First-principles data

- V₂S₂SeTe (P3m1): PBE+D3(BJ) unit cell volume 112.3 Å³, number of formula units Z 1
- LuIr₃B₂ (P6/mmm): HSE06 unit cell volume 78.35 Å³, number of formula units Z 1
- orthorhombic PtSi (Pnma): PBE cell volume V 123.0 Å³, number of atoms in the cell 8
- HfGa2Al (I-4m2): r2SCAN volume of the unit cell (8 atoms) 134.6 Å³
- Ag2ZrAl (P4mm): r2SCAN unit cell volume 72.20 Å³, number of formula units Z 1
- CuInSbS₄ (Imma): HSE06 volume of the conventional unit cell 597.0 Å³, number of formula units Z 4, volume per atom 21.32 Å³
- NaPb₂LaSe₄ (P2/m): r²SCAN+rVV10 unit-cell volume 227.5 Å³, number of formula units Z 1
- Rb₃Na₆SbAs₂O₁₂ (I222): MACE-MPA-0 (machine-learned potential) unit-cell volume (48 atoms) 819.1 Å³
- AlB31N32 (P-43m): r2SCAN unit-cell volume 384.6 Å³, number of atoms in the cell 64
- Rh₂B (Pnma): r2SCAN cell volume V 137.6 Å³, number of atoms in the cell 12
- AlSbTe (Ima2): r²SCANh cell volume V (Z = 8) 1033 Å³
- Ag₂Ga₂SSe₃ (P3m1): PBE+D3(BJ) cell volume 177.5 Å³, number of formula units Z 1
- Ag₅Cu (P4/mmm): PET-OMat-S (machine-learned potential) conventional cell volume (6 atoms) 100.9 Å³
- CdPd (P-6m2): PBE unit cell volume (Z = 1) 35.75 Å³
- Ba2ZnReO6 (Fm-3m): r2SCAN volume of the unit cell 531.6 Å³, number of atoms in the cell 40
- Ti₂Be₂C₃ (R-3m): r2SCAN cell volume (hexagonal axes) 182.9 Å³, number of formula units Z 3